{"formula": "Lu₂NaHF₆", "sg": "C2/m", "xc": "HSE06", "volume of the unit cell (80 atoms) [Å³]": 1024}
{"formula": "GaCoTi", "sg": "P-62m", "xc": "r²SCAN", "unit cell volume (Z = 3) [Å³]": 121.0, "volume per atom [Å³]": 13.44}
{"formula": "AsCl₅ (arsenic pentachloride)", "sg": "C2/m", "xc": "rev-vdW-DF2", "volume of the conventional unit cell [Å³]": 948.2, "number of atoms in the cell": 36, "volume per atom [Å³]": 26.34}
{"formula": "Ba₅SeS₃Te", "sg": "Cm", "xc": "PBEsol", "unit cell volume [Å³]": 688.4, "number of formula units Z": 2}
{"formula": "Co2Fe3Ti(PO4)6", "sg": "R3", "xc": "r2SCAN+U", "unit cell volume (hexagonal axes, Z = 3) [Å³]": 1290}
{"formula": "NiBa₃O₄", "sg": "R-3c", "xc": "r2SCAN+U", "volume of the unit cell (hexagonal axes, 48 atoms) [Å³]": 885.1}
{"formula": "PtSbAs", "sg": "P2₁3", "xc": "r²SCAN", "unit cell volume [Å³]": 245.4, "number of formula units Z": 4}
{"formula": "IrI₃ (iridium(III) iodide)", "sg": "R-3", "xc": "vdW-DF-cx", "volume of the unit cell (hexagonal axes, 24 atoms) [Å³]": 769.1, "volume per atom [Å³]": 32.04}
{"formula": "Bi₄P₃Te", "sg": "Pm", "xc": "r²SCAN", "unit-cell volume (Z = 1) [Å³]": 227.8}
{"formula": "AlIn₂P₂As", "sg": "P3m1", "xc": "r²SCAN", "unit cell volume [Å³]": 148.5, "number of formula units Z": 1}
{"formula": "Ti2Mo", "sg": "Cmcm", "xc": "HSE06", "conventional cell volume [Å³]": 195.9, "number of atoms in the cell": 12}
{"formula": "B1 lithium chloride", "xc": "PBEsol", "conventional cell volume (8 atoms) [Å³]": 130.5}
{"formula": "Nb₃Ta", "sg": "Fm-3m", "xc": "PBEsol", "unit cell volume [Å³]": 280.8, "number of formula units Z": 4, "volume per atom [Å³]": 17.55}
{"formula": "IrVZr", "sg": "Amm2", "xc": "r²SCAN", "unit cell volume (24 atoms) [Å³]": 397.2, "volume per atom [Å³]": 16.55}
{"formula": "Sn₂NbTiS₈", "sg": "P2/m", "xc": "rev-vdW-DF2", "cell volume [Å³]": 257.9, "number of formula units Z": 1, "volume per atom [Å³]": 21.49}
{"formula": "GeS₂ (germanium disulfide)", "sg": "P4₂/mnm", "xc": "MACE-MPA-0 (machine-learned potential)", "unit cell volume [Å³]": 125.5, "number of atoms in the cell": 6, "volume per atom [Å³]": 20.92}